Calculated properties

We ran SevenNet-l3i5 (machine-learned potential) on GeMg₂O₆Ti (space group R3) and found that its cell volume (hexagonal axes, Z = 3) is 309.9 Å³.

When Co3FeO4(OH)4 (space group Cm) is calculated with r²SCAN, the volume of the conventional unit cell is 231.4 Å³ and the number of atoms in the cell is 32.

We ran HSE06 on RhS₂Te (space group C2/m) and found that its unit cell volume (Z = 2) is 166.7 Å³ and its volume per atom is 20.83 Å³.

We ran RPBE on rutile O₂V and found that its volume of the conventional unit cell is 61.13 Å³ and its number of formula units Z is 2.

When PrPdSb (space group P63/mmc) is calculated with r²SCAN, the unit cell volume (6 atoms) is 149.1 Å³ and the volume per atom is 24.85 Å³.

We ran PET-OMAD-S (machine-learned potential) on AgCuAl2 (space group Pmm2) and found that its unit cell volume is 58.53 Å³ and its number of atoms in the cell is 4.

When PtS₈Sn₃ (space group R3̄m) is calculated with r2SCAN+D3(BJ), the conventional cell volume (hexagonal axes, Z = 3) is 804.3 Å³ and the volume per atom is 22.34 Å³.

We ran LDA+U on B2 LuZn (space group Pm3̄m) and found that its volume of the conventional unit cell is 38.87 Å³ and its number of atoms in the cell is 2.

When Ag₄FO (space group P2/m) is calculated with r²SCAN, the cell volume V is 87.00 Å³ and the number of formula units Z is 1.

When Ag₃La₄Pt₂Zn₃ (space group Fmm2) is calculated with PBEsol, the unit-cell volume is 1078 Å³ and the number of formula units Z is 4.

When CGeTi₂ MAX phase (space group P6₃/mmc) is calculated with PET-MAD-S 1.6 (machine-learned potential), the volume of the unit cell (Z = 2) is 106.4 Å³.

When ScAl5N6 (space group P3m1) is calculated with PET-MAD-S 1.6 (machine-learned potential), the unit cell volume (Z = 1) is 132.6 Å³.